SrSbSe2F(111) (P4/nmm, #129), top layer a half-occupied layer of F, then SbSe by r²SCAN+rVV10 -> surface energy 0.46 J/m²
chalcopyrite MgGeP2, Al atom occupying a Mg lattice site, at the allowed chemical potentials that minimize its formation energy by r²SCAN with HSE06 band edges (remark: further charges may be stable) -> formation energy with Fermi level in mid gap 0.44 eV
GaN–amorphous Hf2Sc2O7 interface by dielectric-dependent PBE0 (remark: a learned potential made the glass) -> calculated insulator gap 6.078 eV
ThNi2Al3 (P6/mmm, #191) by r²SCAN -> reflectance (450 nm) 44 %, reflectance (550 nm) 53 %, reflectance (633 nm) 57 %, reflectance (650 nm) 56 %
KNa3Al4Ge4O16 (P21, #4) by r²SCAN -> energy above hull 3 meV/atom, cohesive energy 5.28 eV/atom, density 3.30 g/cm³
BaPtCl6 (C2/c), interstitial Ba, in equilibrium with the phases into which the crystal would decompose by r²SCAN+rVV10 with HSE06 band edges (remark: further charges may be stable) -> formation energy with Fermi level in mid gap 0.55 eV
Ba2ZnSnSe5 (Cmc21) by r²SCAN+rVV10 shifted to the HSE06 gap -> refractive index at long wavelengths 2.72, electronic permittivity 7.39, refractive index at 589 nm 2.83, birefringence at long wavelengths 0.051, birefringence at 589 nm 0.268, onset of direct absorption at 1 per μm 0.78 eV
EuLuSi4N7 (P63mc, #186) by r²SCAN -> effective density of valence states at 300 K 8.9e+20 per cm³, distance to the next valence band of its spin 0.00 eV, distance to the valence top of the other spin 2.50 eV
Rb2AcNpTe4 (P2/m, #10) by r²SCAN+rVV10 -> mean electron mass 0.80 electron masses
Bi4As3Se (Pm, #6) by r²SCAN+rVV10 -> density 8.55 g/cm³, energy above competing phases 58 meV/atom, cohesive energy 2.83 eV/atom, states at Fermi level 0.36 per eV per atom
Li2Cd3(SeO3)4 (P-1, #2) by r²SCAN -> electron density of states mass 2.7 m_e, effective density of conduction states at 300 K 1.1e+20 per cm³, distance to the next conduction band 0.09 eV, hole mass 3.9 m_e, hole density of states mass 3.8 m_e, effective density of valence states at 300 K 1.9e+20 per cm³
CoNSe (C2/m, #12) by r²SCAN+rVV10 -> energy of formation -0.12 eV per atom